First-principles data

[r2SCAN] Y₄GaScN₆ (#12): volume of the unit cell = 322.1 Å³, number of formula units Z = 2
[r²SCAN+rVV10] NaPtGa₂ (#166): volume of the conventional unit cell (hexagonal axes) = 896.2 Å³, number of formula units Z = 12
[r2SCAN] NbRuIrSi (Cmc21): cell volume (16 atoms) = 233.4 Å³
[PBEsol] TiAg (#51): volume of the conventional unit cell (4 atoms) = 65.24 Å³, volume per atom = 16.31 Å³
[r2SCAN] ScTi3Sn7SbO16 (P2/m): cell volume = 874.2 Å³, number of formula units Z = 2, volume per atom = 15.61 Å³
[GFN1-xTB (tight binding)] In₂AlP₂As (#156): cell volume (6 atoms) = 148.7 Å³
[HSE06] Ag₂BaGeS₄ (#121): unit cell volume (Z = 2) = 383.4 Å³
[r²SCAN+rVV10] CsCuSeS₃ (#198): cell volume = 707.3 Å³, number of formula units Z = 4
[PBEsol] Sc₃Zr₅Ti (#189): cell volume V = 193.8 Å³, number of formula units Z = 1, volume per atom = 21.53 Å³
[PET-OMAD-S (machine-learned potential)] SrYSi (#139): unit cell volume = 347.6 Å³, number of atoms in the cell = 12, volume per atom = 28.96 Å³
[r2SCAN] tetragonal double perovskite Sr₂CaWO₆: cell volume V (20 atoms) = 276.6 Å³
[HSE06] W₂V₃MoCr₂ (#107): volume of the conventional unit cell (Z = 2) = 216.5 Å³
[BLYP+U] CaGd₂InS (#123) (remark: not the ground state): volume of the unit cell = 152.5 Å³, number of atoms in the cell = 5
[r2SCAN] ThRe₂Si₂C (#123): cell volume V = 92.46 Å³, number of atoms in the cell = 6
[PET-OMAD-S (machine-learned potential)] NaMgVO₄ (#63): cell volume (Z = 4) = 333.0 Å³, volume per atom = 11.89 Å³
[PBEsol] MnTe (Fm-3m): unit cell volume (8 atoms) = 187.8 Å³, volume per atom = 23.48 Å³